Calculated properties

Pt3Ag5 (space group P4/mmm) by PET-MAD-S 1.6 (machine-learned potential) => unit cell volume 132.3 Å³, number of formula units Z 1
B2 TiNi by DFT-r2SCAN => unit cell volume 26.86 Å³, number of atoms in the cell 2
cassiterite (SnO2) by r2SCAN+D3(BJ) => unit cell volume (6 atoms) 72.02 Å³
SrScCl5 (space group I4/mmm) by DFT-r2SCAN => unit cell volume 931.6 Å³, number of formula units Z 4
HfP2O6Cl2 (space group P-3m1) by rev-vdW-DF2 => unit cell volume 174.5 Å³, number of formula units Z 1
In (space group P6_3/mmc) by DFT-r2SCAN => unit cell volume (4 atoms) 105.2 Å³
AgZn2InS4 (space group I-42m) by DFT-r2SCAN => unit cell volume (Z = 2) 350.9 Å³, volume per atom 21.93 Å³
Si5C3 (space group P-4m2) by vdW-DF-C09 => unit cell volume 108.1 Å³, number of formula units Z 1
C7H5N (space group Pc) by HSE06+D3 => unit cell volume (Z = 2) 275.1 Å³
Al2VAsO8 (space group F-43m) by AM05 => unit cell volume (Z = 4) 522.9 Å³
TiTaCo4Ag2 (space group P-4m2) by DFT-PBEsol => unit cell volume 103.2 Å³, number of formula units Z 1, volume per atom 12.90 Å³
Ru4Ni5 (space group I4/mmm) by r2SCAN+rVV10 => unit cell volume (18 atoms) 212.6 Å³, volume per atom 11.81 Å³
Cu2BiAlOSe3 (space group P1) by optB88-vdW+U => unit cell volume (Z = 1) 169.5 Å³
Cs2CuNbTe4 (space group Fddd) by r2SCAN+rVV10 => unit cell volume (Z = 8) 2485 Å³
Mn2Br3F (space group C2/m) by r2SCAN+U+rVV10 => unit cell volume 627.6 Å³, number of atoms in the cell 24
o-Fe7C3 (space group Pnma) by LAK => unit cell volume (40 atoms) 386.0 Å³, volume per atom 9.650 Å³
Fe2Si (space group P-3m1) by DFT-r2SCAN => unit cell volume 63.36 Å³, number of atoms in the cell 6
KLaPtO4 (space group P-42_1m) by DFT-r2SCAN => unit cell volume 416.9 Å³, number of atoms in the cell 28
Zr2Te (space group P-3m1) by HSE12s => unit cell volume (Z = 1) 73.06 Å³
LiRuBi2O6 (space group R3) by DFT-HSE06 (remark: not the ground state) => unit cell volume (hexagonal axes, 30 atoms) 381.8 Å³, volume per atom 12.73 Å³
InScAl2Se6 (space group Cm) by DFT-r2SCAN => unit cell volume 486.0 Å³, number of atoms in the cell 20
In6BAs7 (space group R3m) by MACE-MPA-0 (machine-learned potential) => unit cell volume (hexagonal axes) 1157 Å³, number of atoms in the cell 42
Na2ZnSe2 (space group Ibam) by r2SCAN+rVV10 => unit cell volume (Z = 4) 462.4 Å³, volume per atom 23.12 Å³
BaB2O4 (space group P2_12_12_1) by DFT-r2SCAN => unit cell volume (28 atoms) 340.2 Å³, volume per atom 12.15 Å³
Au2MgZnAs2 (space group P-4m2) by rev-vdW-DF2 => unit cell volume 121.1 Å³, number of formula units Z 1, volume per atom 20.19 Å³
AgCu3O8 (space group Amm2) by MACE-MPA-0 (machine-learned potential) (remark: doubtful: it relaxed to a cell whose proportions differ from the given one's by over 8%) => unit cell volume 315.2 Å³, number of atoms in the cell 24
Mo9Ge (space group P-1) by DFT-r2SCAN => unit cell volume 309.6 Å³, number of formula units Z 2, volume per atom 15.48 Å³
MnPd3Ni12 (space group P4/mmm) by DFT-HSE06 => unit cell volume (16 atoms) 198.3 Å³
cubic GeTe (space group Fm-3m) by PET-MAD-S 1.6 (machine-learned potential) => unit cell volume 213.1 Å³, number of atoms in the cell 8
AgCuZnGeTe4 (space group I-4) by DFT-HSE06 => unit cell volume (16 atoms) 465.3 Å³
BaMnFe4O8 (space group P31c) by r2SCAN+U => unit cell volume (Z = 2) 353.6 Å³, volume per atom 12.63 Å³
B2 HfRu by optB88-vdW => unit cell volume (Z = 1) 33.88 Å³